DFT results

Crystal	Symmetry	System	Functional	Remark	Result
ordered GaSb0.75As0.25	No. 215	at 300 kelvin	r2SCAN+rVV10	-	cubic anharmonic force as a percentage of the harmonic force at classical thermal displacements 17; percentage contribution of four-phonon processes to the scattering of heat-carrying phonons 14; coherence contribution to lattice thermal conductivity in percent 1
PuO2H	No. 11	-	r2SCAN+U	-	absolute local spin moment on Pu including SOC 4.23 Bohr magnetons
Pd4Ru	No. 87	-	r²SCAN	-	Pd–Pd nearest-neighbor distance 2.74 Å; closest Ru–Pd contact distance 2.75 Å
ordered Hf0.8Ti0.2Rh	No. 123	-	r²SCAN	-	closest Ti–Rh contact distance 2.70 Å; closest Hf–Rh contact distance 2.80 Å
TaSi2(10-10) (P6422) on an IrP3(110) (Im-3) substrate	-	-	r2SCAN+rVV10 with HSE06 band edges	this method failed a lab check: a barrier's change between two metals on one substrate	Schottky barrier to the conduction band 1.06 eV; Schottky barrier to the valence band -0.36 eV
BeAs2	No. 15	-0.8% (001) biaxial strain	MACE-MPA-0 (machine-learned potential)	-	total energy per atom referenced to zero strain 0.912 meV/atom; average in-plane normal stress (+ tensile, − compressive) -0.936 GPa
Mg5Pd6Cu	Immm	-	r²SCAN	-	unscreened free-carrier plasma energy ħω_p 6.31 eV; minimum Drude plasma frequency over polarization directions 4.99 eV; first (lowest) plasmon energy 13.68 eV; −ε′/ε″ (633 nm) 0.86; solar absorptance of an opaque sample 29 %; T_lum (film thickness 10 nm) 37 %
monoclinic ZnAs2	-	-	r2SCAN+rVV10	-	magnetization M 0.00 μ_B/atom
4H-MnSrO3	-	-	r2SCAN+U	has imaginary modes	largest imaginary phonon frequency -51 1/cm; largest phonon frequency in the Brillouin zone 829 1/cm
sphalerite ZnSe	-	point defect Ru(Zn)	HSE06	-	E(+2/+1) - E_VBM 0.36 eV; E_CBM - E(+2/+1) 2.06 eV; E(+1/0) - E_VBM 1.00 eV; donor ionization energy (+1/0) 1.41 eV; acceptor ionization energy (0/−1) 1.71 eV; E_CBM - E(0/−1) 0.70 eV
ordered Ge0.5Si0.5	No. 151	-	r2SCAN+rVV10	-	ΔHf 0.08 eV atom⁻¹
NbCoTe2	No. 156	-	HSE06	-	calculated energy band gap 0.85 eV
MgEr2Se4	No. 227	point defect Ca(Er), at the chemical potential limit most favorable to the defect	r2SCAN+rVV10 with HSE06 band edges	further charges may be stable	formation energy with the Fermi level at midgap 0.51 eV
SrMg2Au2Pb2	R-3m	-	r²SCAN	-	electronic DOS in a window of about ±0.2 eV centered on the Fermi energy 0.287 states/eV per atom
Hg2Cr2O8·H2O	No. 15	n-type carriers	HSE06 + spin-orbit coupling	-	Seebeck coefficient α for a doping density of 1e+18/cm³ at 900 K -793 uV/K; Seebeck coefficient α for a doping density of 1e+19/cm³ at 900 K -595 uV/K; Seebeck coefficient α for a doping density of 1e+20/cm³ at 900 K -396 uV/K; Seebeck coefficient α for a doping density of 1e+21/cm³ at 900 K -197 uV/K
Zr2Ni(110) (I4/mcm) on a NbBO4(110) (I41/amd) substrate	-	-	r2SCAN+rVV10 with HSE06 band edges	this method failed a lab check: a barrier's change between two metals on one substrate	Schottky barrier to the conduction band 0.49 eV; Schottky barrier to the valence band 3.81 eV